Computed values

Tl2SbBr5 in C2
functional: r²SCAN+rVV10 shifted to the HSE06 gap
refractive index at long wavelengths: 2.19
electronic permittivity: 4.82
refractive index at 589 nm: 2.73
birefringence at long wavelengths: 0.104
birefringence at 589 nm: 1.126
onset of direct absorption at 1 per μm: 2.06 eV

Np2H2SeS in P-3m1
functional: r²SCAN shifted to the HSE06 gap
refractive index at long wavelengths: 2.91
electronic permittivity: 8.48
refractive index at 589 nm: 2.78
birefringence at long wavelengths: 0.027
birefringence at 589 nm: 1.065
onset of direct absorption at 1 per μm: 1.38 eV

LaNb7O12 in P21/c
functional: r²SCAN shifted to the HSE06 gap
refractive index at long wavelengths: 3.13
electronic permittivity: 9.77
refractive index at 589 nm: 3.50
birefringence at long wavelengths: 0.251
birefringence at 589 nm: 0.473
onset of direct absorption at 1 per μm: 1.46 eV

Er(NO3)3 in P21/c
functional: r²SCAN+rVV10 shifted to the HSE06 gap
refractive index at long wavelengths: 1.70
electronic permittivity: 2.90
refractive index at 589 nm: 1.73
birefringence at long wavelengths: 0.126
birefringence at 589 nm: 0.134
Abbe number: 39

SeS2 in P1
functional: r²SCAN+rVV10 shifted to the HSE06 gap
refractive index at long wavelengths: 2.36
electronic permittivity: 5.59
refractive index at 589 nm: 2.53
birefringence at long wavelengths: 0.296
birefringence at 589 nm: 0.370
onset of direct absorption at 1 per μm: 3.07 eV

DyTm5N6 in C2/m
functional: r²SCAN shifted to the HSE06 gap
refractive index at long wavelengths: 2.94
electronic permittivity: 8.63
refractive index at 589 nm: 3.04
birefringence at long wavelengths: 0.001
birefringence at 589 nm: 0.015
onset of direct absorption at 1 per μm: 1.50 eV

Li3Rh2US6 in C2/m
functional: r²SCAN shifted to the HSE06 gap
refractive index at long wavelengths: 4.01
electronic permittivity: 16.0
refractive index at 589 nm: 2.35
birefringence at long wavelengths: 1.369
birefringence at 589 nm: 0.968
onset of direct absorption at 1 per μm: 0.64 eV

Rb2CeAcSe4 in P2/m
functional: r²SCAN+rVV10 shifted to the HSE06 gap
refractive index at long wavelengths: 2.03
electronic permittivity: 4.10
refractive index at 589 nm: 2.08
birefringence at long wavelengths: 0.085
birefringence at 589 nm: 0.099
Abbe number: 24

CsVIO6 in P312
functional: r²SCAN shifted to the HSE06 gap
refractive index at long wavelengths: 1.89
electronic permittivity: 3.57
refractive index at 589 nm: 1.96
birefringence at long wavelengths: 0.197
birefringence at 589 nm: 0.262
Abbe number: 14

Ba3In2O4S2 in I4/mmm
functional: r²SCAN shifted to the HSE06 gap
refractive index at long wavelengths: 2.21
electronic permittivity: 4.89
refractive index at 589 nm: 2.37
birefringence at long wavelengths: 0.019
birefringence at 589 nm: 0.128
onset of direct absorption at 1 per μm: 1.39 eV

SrYAgTe3 in P2_1/m
functional: r²SCAN+rVV10 shifted to the HSE06 gap
refractive index at long wavelengths: 2.78
electronic permittivity: 7.74
refractive index at 589 nm: 3.16
birefringence at long wavelengths: 0.045
birefringence at 589 nm: 0.078
onset of direct absorption at 1 per μm: 1.84 eV

Ba3Sc2PuO9 in P-3m1
functional: r²SCAN shifted to the HSE06 gap
refractive index at long wavelengths: 2.07
electronic permittivity: 4.29
refractive index at 589 nm: 2.13
birefringence at long wavelengths: 0.029
birefringence at 589 nm: 0.042
onset of direct absorption at 1 per μm: 2.78 eV

Tl3BiF6 in C2/m
functional: r²SCAN shifted to the HSE06 gap+SOC
refractive index at long wavelengths: 1.86
electronic permittivity: 3.46
refractive index at 589 nm: 1.92
birefringence at long wavelengths: 0.019
birefringence at 589 nm: 0.024
Abbe number: 20

ordered Ba0.2Ca0.8Te in C2/m
functional: r²SCAN shifted to the HSE06 gap+SOC
refractive index at long wavelengths: 2.42
electronic permittivity: 5.86
refractive index at 589 nm: 2.62
birefringence at long wavelengths: 0.006
birefringence at 589 nm: 0.010
onset of direct absorption at 1 per μm: 2.85 eV

ErHP4O12 in P2_1/c
functional: r²SCAN shifted to the HSE06 gap
refractive index at long wavelengths: 1.58
electronic permittivity: 2.50
refractive index at 589 nm: 1.59
birefringence at long wavelengths: 0.012
birefringence at 589 nm: 0.013
Abbe number: 82

Rb2LiPaTe4 in P2/m
functional: r²SCAN+rVV10 shifted to the HSE06 gap
refractive index at long wavelengths: 2.53
electronic permittivity: 6.41
refractive index at 589 nm: 2.87
birefringence at long wavelengths: 0.312
birefringence at 589 nm: 0.802
onset of direct absorption at 1 per μm: 1.78 eV

KZn2TlSb2 in P-3m1
functional: r²SCAN+rVV10 shifted to the HSE06 gap
refractive index at long wavelengths: 3.57
electronic permittivity: 12.7
refractive index at 589 nm: 4.43
birefringence at long wavelengths: 0.810
birefringence at 589 nm: 1.331
onset of direct absorption at 1 per μm: 1.29 eV

Nd2(C2O4)3·6H2O in P-1
functional: r²SCAN+rVV10 shifted to the HSE06 gap
refractive index at long wavelengths: 1.61
electronic permittivity: 2.59
refractive index at 589 nm: 1.63
birefringence at long wavelengths: 0.048
birefringence at 589 nm: 0.049
Abbe number: 53

Tl2Hg3F8 in C2/m
functional: r²SCAN shifted to the HSE06 gap
refractive index at long wavelengths: 1.77
electronic permittivity: 3.14
refractive index at 589 nm: 1.84
birefringence at long wavelengths: 0.009
birefringence at 589 nm: 0.029
Abbe number: 14

Ac4O2S3F2 in P-3m1
functional: r²SCAN shifted to the HSE06 gap
refractive index at long wavelengths: 2.12
electronic permittivity: 4.49
refractive index at 589 nm: 2.18
birefringence at long wavelengths: 0.028
birefringence at 589 nm: 0.031
Abbe number: 26

MgCo4O8 in C2/m
functional: r²SCAN+U shifted to the HSE06 gap
refractive index at long wavelengths: 2.57
electronic permittivity: 6.58
refractive index at 589 nm: 2.85
birefringence at long wavelengths: 0.260
birefringence at 589 nm: 0.365
onset of direct absorption at 1 per μm: 2.61 eV

Na2LiPuI6 in R3
functional: r²SCAN+rVV10 shifted to the HSE06 gap
refractive index at long wavelengths: 1.89
electronic permittivity: 3.57
refractive index at 589 nm: 1.94
birefringence at long wavelengths: 0.015
birefringence at 589 nm: 0.018
Abbe number: 24

ordered Mg0.5Hg0.25Zn0.25S in I-42m
functional: r²SCAN shifted to the HSE06 gap
refractive index at long wavelengths: 2.23
electronic permittivity: 4.98
refractive index at 589 nm: 2.36
birefringence at long wavelengths: 0.042
birefringence at 589 nm: 0.060
Abbe number: 11

C14H10ClN3S in P-1
functional: r²SCAN+rVV10 shifted to the HSE06 gap
refractive index at long wavelengths: 1.82
electronic permittivity: 3.31
refractive index at 589 nm: 1.88
birefringence at long wavelengths: 0.296
birefringence at 589 nm: 0.335
Abbe number: 20

Ba2SbO2SI in P2_1/m
functional: r²SCAN+rVV10 shifted to the HSE06 gap
refractive index at long wavelengths: 2.10
electronic permittivity: 4.42
refractive index at 589 nm: 2.18
birefringence at long wavelengths: 0.190
birefringence at 589 nm: 0.230
Abbe number: 19

Cs2PdICl3 in Amm2
functional: r²SCAN+rVV10 shifted to the HSE06 gap
refractive index at long wavelengths: 1.79
electronic permittivity: 3.20
refractive index at 589 nm: 1.85
birefringence at long wavelengths: 0.244
birefringence at 589 nm: 0.311
onset of direct absorption at 1 per μm: 3.13 eV

ordered CaHf0.5Ti0.5N2 in P2/m
functional: r²SCAN shifted to the HSE06 gap
refractive index at long wavelengths: 2.96
electronic permittivity: 8.75
refractive index at 589 nm: 3.79
birefringence at long wavelengths: 0.241
birefringence at 589 nm: 0.299
onset of direct absorption at 1 per μm: 1.89 eV

CoTiF6 in C2/m
functional: r²SCAN+U shifted to the HSE06 gap
refractive index at long wavelengths: 1.59
electronic permittivity: 2.53
refractive index at 589 nm: 1.62
birefringence at long wavelengths: 0.011
birefringence at 589 nm: 0.014
Abbe number: 26

Ba2CaBi2 in P-3m1
functional: r²SCAN shifted to the HSE06 gap+SOC
refractive index at long wavelengths: 3.46
electronic permittivity: 12.0
refractive index at 589 nm: 3.54
birefringence at long wavelengths: 0.065
birefringence at 589 nm: 0.041
onset of direct absorption at 1 per μm: 0.71 eV

Ca2AcRuO6 in Pc
functional: r²SCAN shifted to the HSE06 gap
refractive index at long wavelengths: 2.19
electronic permittivity: 4.80
refractive index at 589 nm: 2.31
birefringence at long wavelengths: 0.028
birefringence at 589 nm: 0.042
Abbe number: 10

CoAsO4 in Imma
functional: r²SCAN+U shifted to the HSE06 gap
refractive index at long wavelengths: 2.09
electronic permittivity: 4.38
refractive index at 589 nm: 2.15
birefringence at long wavelengths: 0.049
birefringence at 589 nm: 0.063
Abbe number: 26

K2Co2PaO6 in P1
functional: r²SCAN+U shifted to the HSE06 gap
refractive index at long wavelengths: 1.94
electronic permittivity: 3.78
refractive index at 589 nm: 2.03
birefringence at long wavelengths: 0.167
birefringence at 589 nm: 0.211
onset of direct absorption at 1 per μm: 2.92 eV